DFT results

compound; space group; functional; remark; result
In2PtAg; P4/mmm; SevenNet-l3i5 (machine-learned potential); doubtful: it relaxed to a cell whose proportions differ from the given one's by over 8%; "volume of the unit cell 76.72 Å³; number of atoms in the cell 4"
CuZn2Ga; P4/mmm; r2SCAN meta-GGA; -; volume of the unit cell (Z = 1) 56.83 Å³
BaAu3Ga2; Pnma; r2SCAN meta-GGA; -; "volume of the unit cell 529.0 Å³; number of formula units Z 4"
ordered BiBr2I0.5Cl0.5; Cm; MACE-MPA-0+D3(BJ) (machine-learned potential); -; "volume of the unit cell (16 atoms) 589.8 Å³; volume per atom 36.86 Å³"
LaTi2Ga2; I4/mmm; DFT (PBEsol); -; volume of the unit cell (10 atoms) 205.6 Å³
BeCd2ZnTe4; Cm; MACE-MPA-0 (machine-learned potential); -; "volume of the unit cell 500.3 Å³; number of formula units Z 2; volume per atom 31.27 Å³"
ZrTa2Ti3Sn3; Amm2; BEEF-vdW; -; "volume of the unit cell 356.2 Å³; number of formula units Z 2; volume per atom 19.79 Å³"
ordered GaAs0.5Sb0.5; P-4m2; PET-OMAD-S (machine-learned potential); -; "volume of the unit cell 82.83 Å³; number of atoms in the cell 4"
Li2Cd3Te4; P-43m; r2SCAN+rVV10; -; "volume of the unit cell 276.1 Å³; number of atoms in the cell 9"
CsSbO2; P-4; r2SCAN meta-GGA; -; volume of the unit cell (16 atoms) 412.0 Å³
Hf6In2N; P-3m1; r2SCAN meta-GGA; -; volume of the unit cell (9 atoms) 175.6 Å³
Ti2V2Al; I4/mmm; r2SCAN meta-GGA; -; volume of the unit cell (10 atoms) 154.0 Å³
NbIr; P4/mmm; PET-OMAD-S (machine-learned potential); -; "volume of the unit cell 31.13 Å³; number of atoms in the cell 2"
SrLaPt4; C2/m; SevenNet-0 (machine-learned potential); doubtful: it relaxed to a cell whose proportions differ from the given one's by over 8%; "volume of the unit cell 282.8 Å³; number of atoms in the cell 12; volume per atom 23.57 Å³"
MgGeWN4; R3; r2SCAN meta-GGA; -; volume of the unit cell (hexagonal axes, 126 atoms) 1778 Å³
Re4Fe7RhSi4; P-43m; MACE-MPA-0 (machine-learned potential); -; "volume of the unit cell 193.2 Å³; number of formula units Z 1; volume per atom 12.08 Å³"
ordered HfTa0.5Nb0.5Ge; Immm; r2SCAN meta-GGA; -; volume of the unit cell (12 atoms) 218.9 Å³
WMnCo6; P-6m2; r2SCAN meta-GGA; -; "volume of the unit cell 91.92 Å³; number of atoms in the cell 8; volume per atom 11.49 Å³"
Fe5Co6Ga; Immm; r2SCAN meta-GGA; -; "volume of the unit cell 275.5 Å³; number of atoms in the cell 24"
Ta2Mo2C3; C2/m; DFT (PBEsol); -; volume of the unit cell (14 atoms) 164.1 Å³
TaP4; P4/mmm; DFT (PBE); -; "volume of the unit cell (5 atoms) 84.32 Å³; volume per atom 16.86 Å³"
Zr2Be; I4/mmm; DFT (PBE); -; "volume of the unit cell 111.1 Å³; number of atoms in the cell 6"
In5AlAs6; P3m1; HSE06 hybrid DFT; -; "volume of the unit cell 330.2 Å³; number of atoms in the cell 12"
Li3Pt2In3; P-4m2; r2SCAN meta-GGA; -; "volume of the unit cell 134.0 Å³; number of formula units Z 1; volume per atom 16.75 Å³"